Computed values

formula	space group	system	theory	remark	E_vac − EF [eV]
V₃Co₂₀B₆	Fm-3m	(100) face, B-terminated, with 2 V and 4 Co beneath	DFT (r2SCAN)	-	4.2
Y3Mg3Ir2Pd	P-62m	(11-20) surface, ending in Mg over 2 Y	DFT (r2SCAN)	-	3.0
Sr₂Au₃Bi	Pmmn	(120) face	DFT (r2SCAN)	-	3.4
BiGeO₄	P2/c	(120) face	r²SCAN+rVV10	-	6.1
Ta3C2	R-3m	(11-20) surface, 9.4 Å film	hybrid DFT (HSE06)	-	3.5
PdBe	P213	(201) surface	DFT (r2SCAN)	-	4.7
C14 WBe₂	P6₃/mmc	(11-20) face	DFT (r2SCAN)	-	4.9
Ti₃VN₄	Pm-3m	(210) face, TiVN₂-terminated, with Ti₂N₂ beneath	DFT (r2SCAN)	-	3.2
Mn₄AlSnC₂	P-6m2	(11-20) face, 4.4 Å film	DFT (r2SCAN)	not the ground state; doubtful	4.2
Sc₅As₄Te	Immm	(011) face, terminated by half a layer of Te, with Sc beneath	DFT (r2SCAN)	-	4.0
W₃Re	Pm-3n	(111) face	DFT (r2SCAN)	-	4.4
HfNi₄P₂	P4₂/mnm	(100) face, terminated by half a layer of Hf, with Ni beneath	DFT (r2SCAN)	-	4.2
CaCu₂O₄	Pmna	(010) face, terminated by half a layer of O, with Cu beneath	DFT (r2SCAN)	-	6.7
La₂Ti₃VO₁₀	I-4m2	(103) face, LaO-terminated, with TiO₂ beneath	DFT (r2SCAN)	-	2.3
NbCrGaC	P6₃mc	(11-20) face, 7.5 Å film	DFT (PBEsol)	-	3.9
HfCoSi3	Cmmm	(100) surface, 3.8 Å film	r²SCAN+rVV10	-	4.8
YTh₃N	Pm-3m	(111) face	DFT (r2SCAN)	-	3.5
FeOsIrGe	F-43m	(110) surface	DFT (r2SCAN)	-	4.9